Calculated properties

## LaRh2NiGa4 [R-3m]
r2SCAN meta-GGA results
unit cell volume (hexagonal axes): 406.9 Å³
number of formula units Z: 3
volume per atom: 16.95 Å³

## Cs3Cu2I5 [Pnma, #62]
HSE06+D3 results
unit cell volume: 1593 Å³
number of atoms in the cell: 40

## Li3AgLu4Te8 [P-3m1]
PET-MAD-S 1.6 (machine-learned potential) results
volume of the unit cell: 440.8 Å³
number of formula units Z: 1
volume per atom: 27.55 Å³

## cubic perovskite BaNbO3
DFT-LDA results
cell volume: 66.53 Å³
number of atoms in the cell: 5
volume per atom: 13.31 Å³